DFT results

Hf4RhCu3 in Pmmm
functional: DFT (r2SCAN)
shortest Hf–Cu distance: 2.76 angstrom
shortest Hf–Rh distance: 2.80 angstrom

Ia-3 In2O3(100) on I4/mmm Ca4Sb2O(001)
functional: r2SCAN+rVV10
shortest nearest-neighbor distance across the interface: 2.17 angstrom